Calculated properties

Calculations on Mn3Co4Ge [I4/mmm] with r2SCAN meta-GGA yield a density of states at the Fermi energy of 0.63 per eV per atom.

With r2SCAN meta-GGA, we obtain for Ca3La [P4/nmm] an elastic shear modulus of 11.1 GPa, a Young's modulus of elasticity of 27.9 GPa, a ν of 0.25, a calculated density of 2.56 g/cm3, a bulk modulus of elasticity of 18.9 GPa and a universal elastic anisotropy (A_U) of 2.3.

Calculations on orthorhombic V2Ba5O4S8 [No. 64] with r2SCAN meta-GGA yield an electron effective mass of 4.00 m0.

With HSE06 hybrid DFT, we obtain for monoclinic FeNF2(1 0 0) surface [No. 12] (terminated by N over N, from the bulk band edges) a surface electron affinity (EA) of 2.5 eV.

With r2SCAN meta-GGA, we obtain for rhombohedral MgBa2B6O12 [No. 148] an electron effective mass m_n* (density of states) of 0.56 m0, a N_c at 300 K of 1.1e+19 cm⁻³, an energy separation to the next conduction band of 0.83 eV, an effective mass of holes of 3.2 m0, a DOS effective mass m*_DOS (holes) of 10 m0 and an effective valence band density of states (300 K) of 7.9e+20 cm⁻³.

With r²SCAN+rVV10, we obtain for tetragonal RbGaN4H8 [No. 85] a minimum N–H interatomic distance of 1.02 Å, a minimum Ga–N interatomic distance of 1.92 Å and a minimum Rb–N interatomic distance of 3.16 Å.

With HSE06+D3, we obtain for monoclinic AuPS2 [No. 6] ((100)-plane biaxial strain: -1%) a lowest optical phonon frequency at Γ (imaginary shown as negative) of 102.7 cm^-1.

With r2SCAN meta-GGA, we obtain for orthorhombic Ni4Nb [No. 74] a ΔE_f of -0.2 eV atom⁻¹.

With r²SCAN+rVV10, we obtain for rhombohedral InNaTe2 [No. 166] a ΔE_f of -0.7 eV atom⁻¹.

Calculations on p-type carriers in rhombohedral SnCdAsP [No. 160] with r²SCAN + spin-orbit coupling (remark: The undoped crystal's own electrons and holes change the coefficient by 10 μV/K or more up to 10²⁰ per cm³ at 300 K, up to 10²⁰ at 600 K and up to 10²⁰ at 900 K, and the second set's often at heavier doping and lower temperature too. Those values, of which some even have their sign reversed, hang on the overlap, and on giving electrons and holes the same relaxation time. r2SCAN can close a real gap. HSE06 gives these bands a gap of 0.05 eV) yield a thermoelectric power at 300 K and a carrier density of 1e+18 cm⁻³ of -28 μV K⁻¹, a thermoelectric power at 300 K and a carrier density of 1e+19 cm⁻³ of -6 μV K⁻¹, a thermoelectric power at 300 K and a carrier density of 1e+20 cm⁻³ of 98 μV K⁻¹ and a thermoelectric power at 300 K and a carrier density of 1e+21 cm⁻³ of 35 μV K⁻¹.

With r²SCAN+U, we obtain for monoclinic MnCaP4O12 [No. 15] an elastic tensor component C46 of -9.1 GPa.

With PET-MAD-S 1.6 (machine-learned potential), we obtain for orthorhombic PbTi8Ge3 [No. 44] (at 5 GPa) a lowest optical phonon frequency at Γ (imaginary shown as negative) of 84.65 cm^-1.

Calculations on orthorhombic Pd3K2S4 [No. 70] with r²SCAN + spin-orbit coupling yield a valence-band spin splitting of 0.00 meV, a valence-band spin-splitting coefficient α of 0.00 eV Å, a conduction-electron spin splitting of 0.00 meV and a spin-splitting strength α in the conduction band of 0.00 eV Å.

With r²SCAN+U, we obtain for triclinic V2OF5 [No. 1] an elastic tensor component C45 of -5.8 GPa, an elastic tensor component C46 of -4.0 GPa and an elastic tensor component C56 of 32.2 GPa.

Calculations on trigonal RuTa2 [No. 164] with DFT-LDA yield a DOS within ~0.2 eV of E_F of 0.410 states/eV per atom.

With r2SCAN meta-GGA, we obtain for trigonal ordered Hf0.25Ti0.75Sb0.5As0.5 [No. 156] a theoretical band gap with SOC of 0.00 eV.

Calculations on LaCo2Ru [R-3m] with r²SCAN + spin-orbit coupling yield an orbital magnetic moment of cobalt with spins along c of 0.044 Bohr magnetons, an orbital magnetic moment of ruthenium with spins along c of 0.007 Bohr magnetons and an orbital magnetic moment of cobalt with spins along the a axis of 0.078 Bohr magnetons.

With r2SCAN meta-GGA, we obtain for tetragonal Mn2LaSi2B [No. 123] a volume scaling exponent of the magnetic moment of 1.05 and a bulk modulus of elasticity of 109 GPa.

Calculations on rhombohedral CuCOBF4(01-15) surface [No. 160] with r²SCAN+U+rVV10 yield a surface formation energy of 0.2 J m⁻².

Calculations on triclinic CuSeO3 (copper selenite) [No. 2] with r2SCAN meta-GGA yield a m_e* (9° from [101]) of 8.7 m0.

Calculations on rhombohedral Zn2Co3Ti2 [No. 166] with r2SCAN meta-GGA yield a magnetic moment of 0.0 μB/atom.

Calculations on monoclinic Y2Te3 (yttrium(III) telluride) [No. 11] with r²SCAN+rVV10 yield an average Bader volume per Y atom of 16.5 Å3 and an average Bader volume per Te atom of 47.4 Å3.

Calculations on AlB2-type HfB2 [P6/mmm] (at 600 K) with r2SCAN meta-GGA yield a phonon frequency at which cumulative κ_lat reaches 50% of the total of 125 cm^-1 and a phonon frequency at which cumulative κ_lat reaches 90% of the total of 525 cm^-1.

With r2SCAN meta-GGA, we obtain for Ba4SrAu5 [P4/mmm] an average Bader volume per Ba atom of 27.2 Å3, an average Bader volume per Sr atom of 19.7 Å3 and an average Bader volume per Au atom of 36.0 Å3.